DFT results

| formula | space group | functional | result |
|---|---|---|---|
| PbSnAg₂Br₆ | Cm | LDA | volume of the conventional unit cell (Z = 2) 665.9 Å³; volume per atom 33.29 Å³ |
| AlK₃F₆ | R3̄ | r²SCAN | conventional cell volume (hexagonal axes, Z = 3) 462.2 Å³ |
| ordered Mg₀.₅Zn₀.₅O | P4/mmm | PBEsol | cell volume V (4 atoms) 39.19 Å³ |
| IrPt2PdSi4 | Pm | SevenNet-l3i5 (machine-learned potential) | cell volume V (Z = 1) 121.6 Å³ |
| VFeNi2 | P4/mmm | PET-OMat-S (machine-learned potential) | volume of the conventional unit cell (Z = 1) 45.27 Å³; volume per atom 11.32 Å³ |
| ZnHfN2 | I41/amd | PBEsol | unit-cell volume 179.3 Å³; number of atoms in the cell 16 |
| ordered Cd₀.₅Hg₀.₅S₀.₅Se₀.₅ | R3m | PBE+D3(BJ) | volume of the conventional unit cell (hexagonal axes, 12 atoms) 327.3 Å³ |
| NbAg2Au | I4/mmm | HSE06 | unit cell volume 137.5 Å³; number of formula units Z 2 |
| NbAm₂KO₆ | C2/m | r²SCAN | unit-cell volume 596.0 Å³; number of formula units Z 4; volume per atom 14.90 Å³ |
| CrWO3 | R-3 | r2SCAN+U | cell volume (hexagonal axes) 305.4 Å³; number of atoms in the cell 30 |
| InTe | I4/mcm | LDA | volume of the conventional unit cell (Z = 8) 476.0 Å³; volume per atom 29.75 Å³ |
| Ta₂O₅ | Pmmn | PET-OMAD-S (machine-learned potential) | volume of the conventional unit cell 192.9 Å³; number of atoms in the cell 14 |
| InAg₄Au | Cmmm | PET-OMat-S (machine-learned potential) | unit cell volume (Z = 2) 222.5 Å³ |
| TaLuN₂O | Ima2 | SevenNet-0 (machine-learned potential) | conventional cell volume 245.4 Å³; number of atoms in the cell 20 |
| AlCe₃ | P6₃/mmc | PBEsol | unit cell volume 196.2 Å³; number of formula units Z 2 |
| Mo₅Ti₃ | Imm2 | r²SCAN | conventional cell volume (Z = 2) 251.9 Å³ |
| GaAl2As3 | I-4m2 | PET-OMat-S (machine-learned potential) | cell volume (12 atoms) 283.6 Å³; volume per atom 23.63 Å³ |
| Sn₃Al₂Ba | P6/mmm | r²SCAN | conventional cell volume (6 atoms) 169.2 Å³; volume per atom 28.20 Å³ |
| CuLiNaOF₂ | P1 | r²SCAN | cell volume (12 atoms) 121.4 Å³; volume per atom 10.12 Å³ |
| InCuO₂ | P3m1 | PBE | unit cell volume (Z = 1) 57.53 Å³ |
| InMgBr₂Cl | P4/mmm | SevenNet-0 (machine-learned potential) | cell volume V (5 atoms) 143.1 Å³; volume per atom 28.62 Å³ |
| VTaCN | R3m | PBE | unit-cell volume (hexagonal axes, Z = 3) 120.8 Å³ |
| Sn₃Pd₂RhY₃ | P6̄2m | PBEsol | unit-cell volume (Z = 1) 187.7 Å³ |
| Ca₂SCl₂ | P3̄m1 | HSE06+D3(BJ) | cell volume 123.1 Å³; number of formula units Z 1 |
| NiPbO₃ | Pnma | PBE+U | volume of the conventional unit cell 240.8 Å³; number of atoms in the cell 20; volume per atom 12.04 Å³ |
| L12 Pd₃Ti | - | optPBE-vdW | conventional cell volume 60.92 Å³; number of formula units Z 1 |
| tetragonal scheelite NbLuO₄ | - | PBEsol | cell volume 281.0 Å³; number of formula units Z 4 |
| Hf | Im3̄m | SevenNet-0 (machine-learned potential) | unit cell volume 44.39 Å³; number of atoms in the cell 2 |
| Ca3Pb | Pm-3m | PET-OMAD-S (machine-learned potential) | conventional cell volume (4 atoms) 124.7 Å³ |
| K2HgUCl6 | R3 | r2SCAN+U | conventional cell volume (hexagonal axes, 30 atoms) 1129 Å³ |
| Pd4Mg3In5 | P-43m | r²SCAN | volume of the unit cell 255.1 Å³; number of atoms in the cell 12; volume per atom 21.26 Å³ |
| Cu₃AgNi | R3m | r²SCAN | unit-cell volume (hexagonal axes, 15 atoms) 187.6 Å³ |